Calculated properties

According to isotropic Eliashberg theory in r²SCAN, Zn2YBaGe2 (P-3m1) (spin-orbit: if heavy) has a r2SCAN superconducting transition temperature from isotropic Eliashberg theory including any spin-orbit correction of 2.0 K. According to isotropic Eliashberg theory in r²SCAN, Ti4N3 (R-3m) has a r2SCAN superconducting transition temperature from isotropic Eliashberg theory including any spin-orbit correction of 2.5 K. At the isotropic Eliashberg theory in r²SCAN level, Ti2GeC MAX phase shows a r2SCAN superconducting transition temperature from isotropic Eliashberg theory including any spin-orbit correction of 0.2 K. At the isotropic Eliashberg theory in r²SCAN level, Dy4AsS3 (Pm-3m) shows a r2SCAN superconducting transition temperature from isotropic Eliashberg theory including any spin-orbit correction of 1.0 K.